First-principles data

formula & space group & method & result \\
\hline
Al3CrTi4 & P4/mmm, no. 123 & r²SCAN & electric field gradient Vzz at Cr 4.34 ×10²¹ V/m²; asymmetry parameter of the electric field gradient at Cr 0.00; magnitude of e²qQ/h at the Cr site 15.7 MHz; highest nuclear quadrupole resonance frequency of chromium 7.86 MHz \\
K2ThSnTe4 & P2/m & r2SCAN+rVV10 & electron effective mass along [010] 0.47 m_e; electron effective mass along [101] 0.71 m_e; electron effective mass at 4° from [10−1] 13 m_e \\